First-principles data

ScInAl2N4 (C2/m), at 2 GPa by r2SCAN → lowest q = 0 optical phonon frequency ν_opt (minus sign if imaginary) 171.3 cm^-1, directionally averaged lattice thermal conductivity κL at 300 K 13.99 W/(m K), mean κ_lat of the monoisotopic crystal at T = 300 K 14.00 W/(m K)
hexagonal SnZnCa (P6₃mc), external pressure of 1.5 GPa by PBEsol → lowest q = 0 optical phonon frequency ν_opt (minus sign if imaginary) 93.06 cm^-1